First-principles data

Crystal	Symmetry	Theory	Result
LuRuB2	Pnma	r²SCAN	spin polarization of the current (negative for minority spin) 0.0 %; minimum plasma energy ħω_p over all directions 1.98 eV; max. eigenvalue of the ωp tensor 2.20 eV; electron mean free path–resistivity product λρ_0 22.4 10⁻¹⁶ Ω m²; best-axis ρλ product 20.5 10⁻¹⁶ Ω m²; resistivity times electron mean free path along the axis where the product is largest 24.7 10⁻¹⁶ Ω m²
Mn3CuAu	P4/nmm	r²SCAN	spin polarization of the current (negative for minority spin) 0.0 %; minimum plasma energy ħω_p over all directions 1.28 eV; max. eigenvalue of the ωp tensor 5.07 eV; electron mean free path–resistivity product λρ_0 17.1 10⁻¹⁶ Ω m²; best-axis ρλ product 11.8 10⁻¹⁶ Ω m²; resistivity times electron mean free path along the axis where the product is largest 165.2 10⁻¹⁶ Ω m²
orthorhombic Zr2PdN	Cmcm, #63	r²SCAN	spin polarization of the current (negative for minority spin) 0.0 %; minimum plasma energy ħω_p over all directions 3.53 eV; max. eigenvalue of the ωp tensor 4.56 eV; electron mean free path–resistivity product λρ_0 11.4 10⁻¹⁶ Ω m²; best-axis ρλ product 9.4 10⁻¹⁶ Ω m²; resistivity times electron mean free path along the axis where the product is largest 12.9 10⁻¹⁶ Ω m²
orthorhombic Y4Pt3Si	Pmn21, #31	r²SCAN	spin polarization of the current (negative for minority spin) 0.0 %; minimum plasma energy ħω_p over all directions 0.90 eV; max. eigenvalue of the ωp tensor 1.93 eV; electron mean free path–resistivity product λρ_0 51.2 10⁻¹⁶ Ω m²; best-axis ρλ product 30.3 10⁻¹⁶ Ω m²; resistivity times electron mean free path along the axis where the product is largest 105.3 10⁻¹⁶ Ω m²
orthorhombic NbNi2Rh	Pmmn, #59	r²SCAN	spin polarization of the current (negative for minority spin) 0.0 %; minimum plasma energy ħω_p over all directions 2.48 eV; max. eigenvalue of the ωp tensor 2.85 eV; electron mean free path–resistivity product λρ_0 25.1 10⁻¹⁶ Ω m²; best-axis ρλ product 22.3 10⁻¹⁶ Ω m²; resistivity times electron mean free path along the axis where the product is largest 27.8 10⁻¹⁶ Ω m²
tetragonal Ba2Sr3Ge3	I4cm, #108	r²SCAN	spin polarization of the current (negative for minority spin) 0.0 %; minimum plasma energy ħω_p over all directions 0.56 eV; max. eigenvalue of the ωp tensor 0.73 eV; electron mean free path–resistivity product λρ_0 269.3 10⁻¹⁶ Ω m²; best-axis ρλ product 218.7 10⁻¹⁶ Ω m²; resistivity times electron mean free path along the axis where the product is largest 501.0 10⁻¹⁶ Ω m²
orthorhombic Ta4BC3	Cmcm, #63	GGA-PBEsol	spin polarization of the current (negative for minority spin) 0.0 %; plasma frequency anisotropy (ωp,max − ωp,min) 3.55 eV
tetragonal CuW3O9	P4/mmm, #123	r²SCAN	spin polarization of the current (negative for minority spin) 6 %; minimum plasma energy ħω_p over all directions 3.88 eV; max. eigenvalue of the ωp tensor 4.15 eV; electron mean free path–resistivity product λρ_0 20.2 10⁻¹⁶ Ω m²; best-axis ρλ product 19.4 10⁻¹⁶ Ω m²; resistivity times electron mean free path along the axis where the product is largest 21.8 10⁻¹⁶ Ω m²
L12 Fe3Ge	-	GGA-PBE	spin polarization of the current (negative for minority spin) -17 %; ω_p²(majority spin) − ω_p²(minority spin) -2.3 eV²
Bi7Ni2I4	C2/m	r2SCAN+rVV10	spin polarization of the current (negative for minority spin) 0.0 %; RMS Fermi velocity vF,rms 5.59 10⁵ m/s; minimum plasma energy ħω_p over all directions 0.35 eV; electron mean free path–resistivity product λρ_0 58.8 10⁻¹⁶ Ω m²; best-axis ρλ product 22.1 10⁻¹⁶ Ω m²; max. eigenvalue of the ωp tensor 3.66 eV
hexagonal NaMoN2	P63/mmc, #194	GGA-PBE	spin polarization of the current (negative for minority spin) 0.0 %
monoclinic Zr3Fe	C2/m, #12	r²SCAN	spin polarization of the current (negative for minority spin) 0.0 %; minimum plasma energy ħω_p over all directions 1.49 eV; max. eigenvalue of the ωp tensor 3.43 eV; electron mean free path–resistivity product λρ_0 20.7 10⁻¹⁶ Ω m²; best-axis ρλ product 10.8 10⁻¹⁶ Ω m²; resistivity times electron mean free path along the axis where the product is largest 42.6 10⁻¹⁶ Ω m²
PdSeCl	P42/mmc	r2SCAN+rVV10	spin polarization of the current (negative for minority spin) 0.0 %; RMS Fermi velocity vF,rms 8.53 10⁵ m/s; minimum plasma energy ħω_p over all directions 1.02 eV; electron mean free path–resistivity product λρ_0 21.9 10⁻¹⁶ Ω m²; best-axis ρλ product 7.9 10⁻¹⁶ Ω m²; resistivity times electron mean free path along the axis where the product is largest 188.0 10⁻¹⁶ Ω m²
hexagonal HfTiSn	P63/mmc, #194	r²SCAN	spin polarization of the current (negative for minority spin) 0.0 %; minimum plasma energy ħω_p over all directions 1.32 eV; max. eigenvalue of the ωp tensor 2.05 eV; electron mean free path–resistivity product λρ_0 64.5 10⁻¹⁶ Ω m²; best-axis ρλ product 42.0 10⁻¹⁶ Ω m²; resistivity times electron mean free path along the axis where the product is largest 88.1 10⁻¹⁶ Ω m²
tetragonal TiPtCu	I4mm, #107	r²SCAN	spin polarization of the current (negative for minority spin) 0.0 %; minimum plasma energy ħω_p over all directions 3.29 eV; max. eigenvalue of the ωp tensor 4.01 eV; electron mean free path–resistivity product λρ_0 15.1 10⁻¹⁶ Ω m²; best-axis ρλ product 13.7 10⁻¹⁶ Ω m²; resistivity times electron mean free path along the axis where the product is largest 19.2 10⁻¹⁶ Ω m²
hexagonal Hf6FeBi2	P-62m, #189	r²SCAN	spin polarization of the current (negative for minority spin) 34 %; minimum plasma energy ħω_p over all directions 1.66 eV; max. eigenvalue of the ωp tensor 4.40 eV; electron mean free path–resistivity product λρ_0 21.1 10⁻¹⁶ Ω m²; best-axis ρλ product 9.5 10⁻¹⁶ Ω m²; resistivity times electron mean free path along the axis where the product is largest 54.5 10⁻¹⁶ Ω m²
LiCu2Ga	Fm-3m	r²SCAN	spin polarization of the current (negative for minority spin) 0.0 %; minimum plasma energy ħω_p over all directions 8.89 eV; max. eigenvalue of the ωp tensor 8.89 eV; electron mean free path–resistivity product λρ_0 7.5 10⁻¹⁶ Ω m²; best-axis ρλ product 7.5 10⁻¹⁶ Ω m²; resistivity times electron mean free path along the axis where the product is largest 7.5 10⁻¹⁶ Ω m²
monoclinic NbW2Te3	P21/m, #11	r2SCAN+rVV10	spin polarization of the current (negative for minority spin) 0.0 %; RMS Fermi velocity vF,rms 2.76 10⁵ m/s; minimum plasma energy ħω_p over all directions 1.20 eV; electron mean free path–resistivity product λρ_0 48.4 10⁻¹⁶ Ω m²; best-axis ρλ product 24.6 10⁻¹⁶ Ω m²; resistivity times electron mean free path along the axis where the product is largest 98.9 10⁻¹⁶ Ω m²
tetragonal Sr7Tl6I2	I4/mmm, #139	r2SCAN+rVV10	spin polarization of the current (negative for minority spin) 0.0 %; RMS Fermi velocity vF,rms 7.25 10⁵ m/s; minimum plasma energy ħω_p over all directions 0.68 eV; electron mean free path–resistivity product λρ_0 23.5 10⁻¹⁶ Ω m²; best-axis ρλ product 16.2 10⁻¹⁶ Ω m²; resistivity times electron mean free path along the axis where the product is largest 249.6 10⁻¹⁶ Ω m²
trigonal La2PI2	P-3m1, #164	r²SCAN	spin polarization of the current (negative for minority spin) 0.0 %; minimum plasma energy ħω_p over all directions 0.47 eV; max. eigenvalue of the ωp tensor 3.29 eV; electron mean free path–resistivity product λρ_0 36.4 10⁻¹⁶ Ω m²; best-axis ρλ product 24.5 10⁻¹⁶ Ω m²; RMS Fermi velocity vF,rms 5.35 10⁵ m/s
Sc3ReC4	Immm	r2SCAN+rVV10	spin polarization of the current (negative for minority spin) 0.0 %; RMS Fermi velocity vF,rms 4.36 10⁵ m/s; minimum plasma energy ħω_p over all directions 1.64 eV; electron mean free path–resistivity product λρ_0 35.6 10⁻¹⁶ Ω m²; best-axis ρλ product 20.7 10⁻¹⁶ Ω m²; resistivity times electron mean free path along the axis where the product is largest 73.2 10⁻¹⁶ Ω m²
orthorhombic ReGa3	Pnma, #62	r²SCAN	spin polarization of the current (negative for minority spin) 0.0 %; minimum plasma energy ħω_p over all directions 1.51 eV; max. eigenvalue of the ωp tensor 2.54 eV; electron mean free path–resistivity product λρ_0 42.7 10⁻¹⁶ Ω m²; best-axis ρλ product 28.1 10⁻¹⁶ Ω m²; resistivity times electron mean free path along the axis where the product is largest 91.9 10⁻¹⁶ Ω m²
trigonal Li5Ga4	P-3m1, #164	r²SCAN	spin polarization of the current (negative for minority spin) 0.0 %
α-NbPd3	-	r²SCAN	spin polarization of the current (negative for minority spin) 0.0 %; minimum plasma energy ħω_p over all directions 3.61 eV; max. eigenvalue of the ωp tensor 4.93 eV; electron mean free path–resistivity product λρ_0 13.4 10⁻¹⁶ Ω m²; best-axis ρλ product 11.5 10⁻¹⁶ Ω m²; resistivity times electron mean free path along the axis where the product is largest 19.6 10⁻¹⁶ Ω m²
monoclinic BaHf2S4	P2/m, #10	r2SCAN+rVV10	spin polarization of the current (negative for minority spin) 0.0 %; RMS Fermi velocity vF,rms 5.80 10⁵ m/s; minimum plasma energy ħω_p over all directions 1.47 eV; electron mean free path–resistivity product λρ_0 22.6 10⁻¹⁶ Ω m²; best-axis ρλ product 14.8 10⁻¹⁶ Ω m²; resistivity times electron mean free path along the axis where the product is largest 133.8 10⁻¹⁶ Ω m²
tetragonal MgIrAl2	P42/mnm, #136	GGA-PBE	spin polarization of the current (negative for minority spin) 0.0 %
Y3Pt2	R-3	r²SCAN	spin polarization of the current (negative for minority spin) 0.0 %; minimum plasma energy ħω_p over all directions 1.71 eV; max. eigenvalue of the ωp tensor 2.02 eV; electron mean free path–resistivity product λρ_0 27.4 10⁻¹⁶ Ω m²; best-axis ρλ product 23.5 10⁻¹⁶ Ω m²; resistivity times electron mean free path along the axis where the product is largest 29.8 10⁻¹⁶ Ω m²
monoclinic NiPdAs4	P21/c, #14	r2SCAN+rVV10	spin polarization of the current (negative for minority spin) 0.0 %; electron velocity at the Fermi level 4.01 10⁵ m/s; minimum plasma energy ħω_p over all directions 2.08 eV; electron mean free path–resistivity product λρ_0 42.9 10⁻¹⁶ Ω m²; best-axis ρλ product 40.4 10⁻¹⁶ Ω m²; resistivity times electron mean free path along the axis where the product is largest 47.5 10⁻¹⁶ Ω m²
D024 HfPt3	P63/mmc	r²SCAN	spin polarization of the current (negative for minority spin) 0.0 %; minimum plasma energy ħω_p over all directions 1.86 eV; max. eigenvalue of the ωp tensor 2.43 eV; electron mean free path–resistivity product λρ_0 70.7 10⁻¹⁶ Ω m²; best-axis ρλ product 47.2 10⁻¹⁶ Ω m²; resistivity times electron mean free path along the axis where the product is largest 94.0 10⁻¹⁶ Ω m²
RbZrS2	P63/mmc	r²SCAN	spin polarization of the current (negative for minority spin) 0.0 %; minimum plasma energy ħω_p over all directions 1.09 eV; max. eigenvalue of the ωp tensor 4.26 eV; electron mean free path–resistivity product λρ_0 20.9 10⁻¹⁶ Ω m²; best-axis ρλ product 14.4 10⁻¹⁶ Ω m²; resistivity times electron mean free path along the axis where the product is largest 209.1 10⁻¹⁶ Ω m²
Ti2NCl2 MXene	-	r2SCAN+rVV10	spin polarization of the current (negative for minority spin) 0.0 %; RMS Fermi velocity vF,rms 5.01 10⁵ m/s; minimum plasma energy ħω_p over all directions 0.40 eV; electron mean free path–resistivity product λρ_0 19.5 10⁻¹⁶ Ω m²; best-axis ρλ product 13.1 10⁻¹⁶ Ω m²; max. eigenvalue of the ωp tensor 4.37 eV
monoclinic La4Ac2B2N7	C2/m, #12	r2SCAN+rVV10	spin polarization of the current (negative for minority spin) 0.0 %; RMS Fermi velocity vF,rms 4.10 10⁵ m/s; minimum plasma energy ħω_p over all directions 0.50 eV; electron mean free path–resistivity product λρ_0 105.4 10⁻¹⁶ Ω m²; best-axis ρλ product 42.8 10⁻¹⁶ Ω m²; resistivity times electron mean free path along the axis where the product is largest 678.5 10⁻¹⁶ Ω m²